Calculated properties

Tl2Si2O5 (Pbcn) was studied in r2SCAN, where its unit cell volume (36 atoms) equals 606.2 Å³. Within PET-OMat-S (machine-learned potential), RuCo2Si3 (P4/mmm) is found to have a unit cell volume of 68.71 Å³ and a number of atoms in the cell of 6. Within PET-OMAD-S (machine-learned potential), Cu6SbAsS8 (Pm) is found to have a unit cell volume (16 atoms) of 293.2 Å³. ordered SnS0.5Se0.5 (Pmn21) was studied in r2SCAN+rVV10, where its unit cell volume equals 207.2 Å³, its number of atoms in the cell equals 8 and its volume per atom equals 25.90 Å³. Within r2SCAN, Ag4TiTeS3 (Cm) is found to have a unit cell volume (Z = 2) of 426.6 Å³ and a volume per atom of 23.70 Å³. Within PBEsol, LiSn6Te2 (P-3m1) is found to have a unit cell volume of 248.0 Å³, a number of formula units Z of 1 and a volume per atom of 27.56 Å³. Within PBE+D3(BJ), PbSi3C4 (Pmm2) is found to have a unit cell volume of 96.62 Å³ and a number of formula units Z of 1. Within AM05, ordered Ti2In0.5Ga0.5 (C2/m) is found to have a unit cell volume (12 atoms) of 203.1 Å³. MgMn2P2 (P4mm) was studied in r2SCAN+rVV10, where its unit cell volume (5 atoms) equals 92.30 Å³ and its volume per atom equals 18.46 Å³. Within r2SCAN+rVV10, LiSrCdAsS (P-3m1) is found to have a unit cell volume (Z = 2) of 231.2 Å³. Within PET-OMat-S (machine-learned potential), Pd3Sb (I-4) is found to have a unit cell volume (32 atoms) of 556.4 Å³. HfTiB4 (P6/mmm) was studied in PBEsol, where its unit cell volume equals 54.37 Å³, its number of formula units Z equals 1 and its volume per atom equals 9.061 Å³. Within r2SCAN, Gd2Ir3Ga (R-3m) is found to have a unit cell volume (hexagonal axes, Z = 3) of 324.5 Å³. Within r2SCAN, RuCo2NiRh2Al6 (Pmm2) is found to have a unit cell volume of 148.7 Å³ and a number of formula units Z of 1. La2Pt2NiPd7 (C2/m) was studied in r2SCAN, where its unit cell volume (Z = 2) equals 432.0 Å³. Within r2SCAN, HfRuVSi2 (I-4m2) (remark: doubtful) is found to have a unit cell volume of 153.9 Å³ and a number of formula units Z of 2. Within rVV10, InCl2Br (C2/m) is found to have a unit cell volume of 455.0 Å³, a number of formula units Z of 4 and a volume per atom of 28.44 Å³. Within PBEsol, cobaltous fluoride (P42/mnm) is found to have a unit cell volume of 68.21 Å³ and a number of formula units Z of 2. Within optB86b-vdW, W2TcAsSe5 (Cm) is found to have a unit cell volume of 365.2 Å³ and a number of formula units Z of 2. Within MACE-MPA-0 (machine-learned potential), Pt3AgCu2Al2 (Pmmm) is found to have a unit cell volume of 115.0 Å³ and a number of atoms in the cell of 8. delafossite copper indium oxide was studied in LDA+U, where its unit cell volume (hexagonal axes) equals 158.8 Å³ and its number of formula units Z equals 3. W4Cr3 (P6/mmm) was studied in r2SCAN, where its unit cell volume equals 98.56 Å³ and its number of formula units Z equals 1. Ga5BiP4 (P21) was studied in r2SCAN+rVV10, where its unit cell volume equals 437.2 Å³ and its number of atoms in the cell equals 20. Within HSE06, RbScO2 (P63/mmc) is found to have a unit cell volume of 116.9 Å³ and a number of formula units Z of 2. BaBeSiO2F4 (P21) was studied in r2SCAN, where its unit cell volume (72 atoms) equals 1025 Å³ and its volume per atom equals 14.23 Å³. Within rigid-ion Morse (force field), Zr2TiSiO8 (I-4m2) is found to have a unit cell volume of 279.3 Å³, a number of formula units Z of 2 and a volume per atom of 11.64 Å³. lanthanum oxyselenide (I4/mmm) was studied in r2SCAN+rVV10, where its unit cell volume equals 203.7 Å³ and its number of formula units Z equals 2. K2HfO3 (Cmcm) was studied in r2SCAN0, where its unit cell volume equals 421.7 Å³ and its number of atoms in the cell equals 24. Mg2Cd2S2TeSe (Pm) was studied in PBEsol, where its unit cell volume equals 214.3 Å³, its number of formula units Z equals 1 and its volume per atom equals 26.78 Å³. Co2ClI5 (Amm2) was studied in rev-vdW-DF2, where its unit cell volume equals 481.3 Å³ and its number of formula units Z equals 2. Within MACE-MPA-0 (machine-learned potential), iron trigallide (P42/mnm) is found to have a unit cell volume (Z = 4) of 253.4 Å³. Y2NiIn (P4/mmm) was studied in r2SCAN, where its unit cell volume (4 atoms) equals 91.31 Å³.